According to DFT-LDA, BaZn3Si (No. 160) has a formation energy of 0.03 eV per atom. At the SCAN level, K2Na2GeO4 (No. 12) (remark: doubtful: it includes the strain energy of another functional's geometry) shows a formation energy of -1.54 eV per atom. At the r2SCAN+D3(BJ) level, ZnGeO3 (P21/m) shows a formation energy of -1.76 eV per atom. At the BLYP level, inverse Heusler Fe2CoSi shows a formation energy of -0.19 eV per atom. At the DFT (PBEsol) level, Zn2SnSeS3 (No. 8) shows a formation energy of -0.58 eV per atom. At the DFT-LDA level, ordered Sc4ZrZn0.5Hg0.5 (No. 139) (remark: doubtful: it includes the strain energy of another functional's geometry) shows a formation energy of -0.10 eV per atom. At the r2SCAN meta-GGA level, AcRu2Ge2 (P4/nmm) shows a formation energy of -0.55 eV per atom. At the DFT (PBEsol) level, LaAg3Al2 (Cmmm) shows a formation energy of -0.37 eV per atom. At the r2SCAN meta-GGA level, LaMo4Sb12 (Im-3) shows a formation energy of -0.03 eV per atom. According to r2SCAN+rVV10, Ta2WSi4As2 (No. 139) (spin-unpolarized) has a formation energy of -0.33 eV per atom. At the r2SCAN meta-GGA level, La2Rh3Ge (R-3m) shows a formation energy of -0.88 eV per atom. According to PET-OMAD-S (machine-learned potential), MgZn2Ir (No. 225) has a formation energy of -0.27 eV per atom. At the r2SCAN meta-GGA level, Ni2As3 (No. 167) shows a formation energy of -0.20 eV per atom. According to r2SCAN meta-GGA, Ca2WInO6 (No. 225) has a formation energy of -2.43 eV per atom. At the r2SCAN meta-GGA level, NpBPO (No. 26) shows a formation energy of -1.38 eV per atom. According to r2SCAN meta-GGA, Ti2V5Mo2 (No. 12) has a formation energy of -0.03 eV per atom. According to DFT (PBEsol), Pt6ZnSb (No. 225) has a formation energy of -0.28 eV per atom. According to r2SCAN meta-GGA, NdCo2In (No. 51) has a formation energy of -0.24 eV per atom. At the SG4 level, ordered Rb0.5Na0.5SnCl3 (No. 146) (remark: doubtful: it includes the strain energy of another functional's geometry) shows a formation energy of -1.31 eV per atom. According to r2SCAN+rVV10, Ce4ZnSe3 (Pm-3m) has a formation energy of -1.62 eV per atom. According to r2SCAN meta-GGA, Pt2AgGa (No. 123) has a formation energy of -0.35 eV per atom. According to r2SCAN meta-GGA, U3Pt3Sb4 (No. 220) has a formation energy of -0.88 eV per atom. At the r2SCAN meta-GGA level, Cu2GeSeS2 (No. 44) shows a formation energy of -0.38 eV per atom. According to r2SCAN meta-GGA, PdAlCrO6 (P42nm) has a formation energy of -1.76 eV per atom. At the HSE06 hybrid DFT level, ordered NbAs0.25P0.75 (No. 8) shows a formation energy of -1.10 eV per atom. At the r2SCAN+rVV10 level, C22H42 (No. 2) shows a formation energy of -0.13 eV per atom. At the r2SCAN+rVV10 level, Ca3SbP (C2/m) shows a formation energy of -1.23 eV per atom. At the r2SCAN+rVV10 level, NiPtSe4 (No. 10) shows a formation energy of -0.38 eV per atom. At the r2SCAN meta-GGA level, Th6Mn23-type Lu6Fe23 (No. 225) shows a formation energy of -0.07 eV per atom. At the r2SCAN meta-GGA level, YCo2Si4 (No. 62) shows a formation energy of -0.52 eV per atom. According to r2SCAN meta-GGA, SrGa2 (P6/mmm) has a formation energy of -0.60 eV per atom. According to r2SCAN meta-GGA, NaFeO2 (No. 146) has a formation energy of -1.72 eV per atom. When Na2Fe2O4 (phase not stated) is measured, the formation enthalpy is -1330.5 kJ/mol (298 K).